Calculated properties

Formula  Space group  System  Method  Thermopower at 900 K for a doping level of 1e+18 cm⁻³ [uV/K]  Thermopower at 900 K for a doping level of 1e+19 cm⁻³ [uV/K]  Thermopower at 900 K for a doping level of 1e+20 cm⁻³ [uV/K]  Thermopower at 900 K for a doping level of 1e+21 cm⁻³ [uV/K]
VBO4  No. 82  CB electrons  HSE06 with spin–orbit coupling  -865  -667  -468  -270